Calculated properties

According to r2SCAN+rVV10, Ba2 Br1 Cu1 O2 [#166] has a cell volume (hexagonal axes) of 461.9 Å³ and a number of formula units Z of 3.
At the r2SCAN+rVV10 level, ordered ZrSe1.5S1.5 [#6] shows a conventional cell volume of 183.3 Å³ and a number of atoms in the cell of 8.
At the r²SCAN level, ordered Hf0.5Ti0.5O2 [#115] shows a cell volume (6 atoms) of 62.32 Å³.
At the PBE+U level, F6 Mn3 Na1 O2 [#14] shows a volume of the conventional unit cell (Z = 2) of 296.6 Å³.
At the PBE level, C4 V3 Zr1 [#166] shows a volume of the unit cell (hexagonal axes, 24 atoms) of 238.8 Å³.
At the PBEsol level, Ba1 Ni3 P2 [#12] shows a cell volume V (Z = 4) of 382.6 Å³.
According to r²SCAN, Nd3LuN4 [P4/mmm] has a cell volume (Z = 1) of 130.4 Å³.
At the r²SCAN level, MgIr2Al [Fm-3m] shows a unit cell volume (Z = 4) of 222.4 Å³.
According to r²SCAN, Cs1 Fe4 Te4 [#65] has a volume of the unit cell of 572.8 Å³ and a number of formula units Z of 2.
According to r2SCAN+rVV10, Ag2 Si1 Te3 [#44] has a unit cell volume (Z = 2) of 360.1 Å³.
At the PBEsol level, S1 Se1 Zn2 [#160] shows a conventional cell volume (hexagonal axes) of 249.1 Å³ and a number of formula units Z of 3.
At the r2SCAN+rVV10 level, InSnTe [P4/nmm] shows a volume of the unit cell (6 atoms) of 179.1 Å³.
According to r²SCAN, Al1 Lu1 Pd1 [#62] has a cell volume (12 atoms) of 226.1 Å³.
At the r2SCAN+U+rVV10 level, Ni1 O6 Sb3 [#147] shows a unit cell volume (Z = 4) of 666.0 Å³.
According to optB86b-vdW, Mg1 Pd2 Zr1 [#194] has a unit cell volume of 142.3 Å³, a number of atoms in the cell of 8 and a volume per atom of 17.79 Å³.
According to vdW-DF, LiBiO3 [R-3c] has a unit cell volume (hexagonal axes, 30 atoms) of 396.4 Å³.
At the r²SCAN level, C15b MgCu4Sn shows a cell volume V (24 atoms) of 341.4 Å³.
According to vdW-DF2, Cs2AuCl [R-3m] has a unit cell volume (hexagonal axes) of 575.6 Å³ and a number of formula units Z of 3.
According to r²SCAN, TaTiMn [Imma] has a unit cell volume (12 atoms) of 178.3 Å³.
According to PBEsol, Ba1 O6 Sr1 Ta1 Tl1 [#216] has a unit-cell volume (40 atoms) of 581.3 Å³ and a volume per atom of 14.53 Å³.
At the r²SCAN level, ordered TlGaSe1.5S0.5 [#42] shows a unit cell volume of 834.0 Å³ and a number of atoms in the cell of 32.
According to r²SCAN, MnInCl3 [Pm-3m] has a cell volume V of 125.0 Å³ and a number of atoms in the cell of 5.
At the PBEsol level, Co1 O6 Ta2 [#136] shows a conventional cell volume (18 atoms) of 203.4 Å³.
According to PBE, Fe2 Hf5 O13 [#8] has a conventional cell volume of 551.2 Å³, a number of atoms in the cell of 40 and a volume per atom of 13.78 Å³.
At the r²SCAN level, Cu6In2SnSb [Pmm2] shows a conventional cell volume of 171.2 Å³ and a number of atoms in the cell of 10.
At the HSE06 level, elpasolite Cs2AgBiBr6 shows a cell volume V of 1488 Å³ and a number of atoms in the cell of 40.
At the MACE-MPA-0 (machine-learned potential) level, MnFe2PdCo2 [P4mm] shows a cell volume V (6 atoms) of 76.19 Å³.
According to r²SCAN, As3 Fe2 Ti4 [#38] has a conventional cell volume (Z = 2) of 263.5 Å³.
At the r²SCAN level, Al1 Cd1 Ga1 Se3 Te1 [#1] shows a unit cell volume (Z = 1) of 194.9 Å³.
According to PBEsol, LaYO3 [R-3c] has a conventional cell volume (hexagonal axes, Z = 6) of 453.4 Å³.
At the r2SCAN+rVV10 level, Mg1 Sc2 Te4 [#227] shows a unit cell volume of 1752 Å³ and a number of formula units Z of 8.
At the PBEsol level, ordered CdSe0.4Te0.6 [#160] shows a cell volume (hexagonal axes) of 950.0 Å³ and a number of atoms in the cell of 30.